Computed values

crystal	symmetry	method	a-axis length [Å]	unit-cell parameter c [Å]
carborundum (SiC)	P6₃/mmc, No. 194	GGA-PBE	2.872	4.755